Calculated properties

1. hexagonal SrPdGa (space group P-6m2, hexagonal): r²SCAN unscreened plasma energy of free electrons 5.64 eV, least unscreened plasma energy over polarisations 4.31 eV, lowest plasmon 10.88 eV, plasmonic quality −ε1/ε2 at 633 nm 1.5, sunlight absorbed by an opaque piece 33 %
2. orthorhombic TbGa (space group Cmcm, orthorhombic): r²SCAN unscreened plasma energy of free electrons 3.12 eV, least unscreened plasma energy over polarisations 2.52 eV, lowest plasmon 13.52 eV, sunlight absorbed by an opaque piece 52 %, daylight through a 10 nm film 35 %, width of hyperbolic range 0.00 eV
3. hexagonal BaRh3Si2 (space group P6/mmm, hexagonal): r²SCAN unscreened plasma energy of free electrons 4.28 eV, least unscreened plasma energy over polarisations 2.37 eV, lowest plasmon 12.07 eV, plasmonic quality −ε1/ε2 at 633 nm 0.18, sunlight absorbed by an opaque piece 43 %, daylight through a 10 nm film 29 %
4. monoclinic Sr3PdZn (space group P21/m, monoclinic): r²SCAN unscreened plasma energy of free electrons 3.16 eV, least unscreened plasma energy over polarisations 2.75 eV, lowest plasmon 7.24 eV, plasmonic quality −ε1/ε2 at 633 nm 0.52, sunlight absorbed by an opaque piece 40 %, daylight through a 10 nm film 46 %
5. orthorhombic Mg3Pd2Au3 (space group Pmmm, orthorhombic): r²SCAN unscreened plasma energy of free electrons 6.58 eV, least unscreened plasma energy over polarisations 5.77 eV, plasmonic quality −ε1/ε2 at 633 nm 0.75, sunlight absorbed by an opaque piece 28 %, daylight through a 10 nm film 33 %, width of hyperbolic range 0.00 eV
6. L21 Fe2VGe: r²SCAN unscreened plasma energy of free electrons 3.71 eV, lowest plasmon 21.46 eV, sunlight absorbed by an opaque piece 43 %, daylight through a 10 nm film 15 %, mean interband ε2 from 800 to 2500 nm 29
7. rhombohedral RhPt2Ag (space group R-3m, rhombohedral): r²SCAN unscreened plasma energy of free electrons 6.50 eV, least unscreened plasma energy over polarisations 4.70 eV, plasmonic quality −ε1/ε2 at 633 nm 0.81, sunlight absorbed by an opaque piece 23 %, daylight through a 10 nm film 20 %, width of hyperbolic range 0.00 eV
8. tetragonal MnCo2 (space group I4/mmm, tetragonal): r²SCAN unscreened plasma energy of free electrons 5.39 eV, least unscreened plasma energy over polarisations 5.21 eV, lowest plasmon 15.76 eV, plasmonic quality −ε1/ε2 at 633 nm 0.12, sunlight absorbed by an opaque piece 40 %, daylight through a 10 nm film 24 %
9. tetragonal Ta4Mn5Al (space group P4/mmm, tetragonal): r²SCAN unscreened plasma energy of free electrons 3.26 eV, least unscreened plasma energy over polarisations 1.41 eV, lowest plasmon 20.91 eV, sunlight absorbed by an opaque piece 43 %, daylight through a 10 nm film 16 %, width of hyperbolic range 0.04 eV
10. hexagonal BaSn5 (space group P6/mmm, hexagonal): r²SCAN unscreened plasma energy of free electrons 6.55 eV, least unscreened plasma energy over polarisations 3.36 eV, lowest plasmon 11.92 eV, plasmonic quality −ε1/ε2 at 633 nm 0.65, sunlight absorbed by an opaque piece 28 %
11. monoclinic Ge2IrTe2Se2 (space group C2/m, monoclinic): r2SCAN+rVV10 unscreened plasma energy of free electrons 2.64 eV, least unscreened plasma energy over polarisations 2.27 eV, lowest plasmon 18.68 eV, sunlight absorbed by an opaque piece 60 %, daylight through a 10 nm film 29 %, width of hyperbolic range 0.00 eV
12. rhombohedral SrSn2 (space group R-3m, rhombohedral): r²SCAN unscreened plasma energy of free electrons 1.48 eV, least unscreened plasma energy over polarisations 1.30 eV, lowest plasmon 12.14 eV, interband onset 0.94 eV, sunlight absorbed by an opaque piece 54 %, daylight through a 10 nm film 16 %
13. CaCu4In8 (space group I4/mmm): r²SCAN unscreened plasma energy of free electrons 5.07 eV, lowest plasmon 11.83 eV, plasmonic quality −ε1/ε2 at 633 nm 0.89, sunlight absorbed by an opaque piece 23 %, daylight through a 10 nm film 14 %, width of hyperbolic range 0.00 eV
14. tetragonal Y3Ni2Cu (space group P4/mmm, tetragonal): r²SCAN unscreened plasma energy of free electrons 5.06 eV, least unscreened plasma energy over polarisations 4.29 eV, lowest plasmon 10.31 eV, plasmonic quality −ε1/ε2 at 633 nm 0.30, sunlight absorbed by an opaque piece 41 %, daylight through a 10 nm film 44 %
15. Pd8Ga2P (space group P4/mmm): r²SCAN unscreened plasma energy of free electrons 3.59 eV, least unscreened plasma energy over polarisations 3.07 eV, plasmonic quality −ε1/ε2 at 633 nm 0.27, sunlight absorbed by an opaque piece 38 %, daylight through a 10 nm film 17 %, width of hyperbolic range 0.00 eV
16. cubic Ti3Ni20B6 (space group Fm-3m, cubic): r²SCAN unscreened plasma energy of free electrons 2.58 eV, lowest plasmon 9.70 eV, plasmonic quality −ε1/ε2 at 633 nm 0.11, sunlight absorbed by an opaque piece 40 %, daylight through a 10 nm film 18 %, mean interband ε2 from 800 to 2500 nm 44
17. tetragonal LaIr3Ga4 (space group P4/mmm, tetragonal): r²SCAN unscreened plasma energy of free electrons 5.10 eV, least unscreened plasma energy over polarisations 4.38 eV, lowest plasmon 14.50 eV, plasmonic quality −ε1/ε2 at 633 nm 0.01, sunlight absorbed by an opaque piece 38 %, daylight through a 10 nm film 23 %
18. tetragonal Rh2Pt3Cu (space group P4/mmm, tetragonal): r²SCAN unscreened plasma energy of free electrons 5.96 eV, least unscreened plasma energy over polarisations 5.23 eV, plasmonic quality −ε1/ε2 at 633 nm 0.96, sunlight absorbed by an opaque piece 21 %, daylight through a 10 nm film 15 %, width of hyperbolic range 0.00 eV
19. monoclinic Ti6Ir2N (space group C2/m, monoclinic): r²SCAN unscreened plasma energy of free electrons 3.19 eV, least unscreened plasma energy over polarisations 3.00 eV, lowest plasmon 13.88 eV, sunlight absorbed by an opaque piece 46 %, daylight through a 10 nm film 26 %, width of hyperbolic range 0.00 eV
20. hexagonal ScNi6As4 (space group P-6m2, hexagonal): r²SCAN unscreened plasma energy of free electrons 3.27 eV, least unscreened plasma energy over polarisations 2.93 eV, lowest plasmon 19.36 eV, sunlight absorbed by an opaque piece 46 %, daylight through a 10 nm film 29 %, width of hyperbolic range 0.00 eV
21. tetragonal Ti5Ni4P4 (space group I4/m, tetragonal): r²SCAN unscreened plasma energy of free electrons 2.82 eV, least unscreened plasma energy over polarisations 2.59 eV, lowest plasmon 20.26 eV, sunlight absorbed by an opaque piece 45 %, daylight through a 10 nm film 28 %, width of hyperbolic range 0.00 eV
22. tetragonal SmRu4Sn6 (space group I-42m, tetragonal): r²SCAN unscreened plasma energy of free electrons 1.47 eV, least unscreened plasma energy over polarisations 1.36 eV, lowest plasmon 15.53 eV, sunlight absorbed by an opaque piece 53 %, daylight through a 10 nm film 24 %, width of hyperbolic range 0.00 eV
23. monoclinic Ca2Ir2In3 (space group C2/m, monoclinic): r²SCAN unscreened plasma energy of free electrons 3.68 eV, least unscreened plasma energy over polarisations 2.64 eV, lowest plasmon 12.42 eV, plasmonic quality −ε1/ε2 at 633 nm 0.21, sunlight absorbed by an opaque piece 44 %, daylight through a 10 nm film 36 %
24. Hf2TlC (space group P63/mmc): r²SCAN unscreened plasma energy of free electrons 4.20 eV, least unscreened plasma energy over polarisations 1.94 eV, lowest plasmon 14.89 eV, sunlight absorbed by an opaque piece 46 %, daylight through a 10 nm film 24 %, width of hyperbolic range 0.00 eV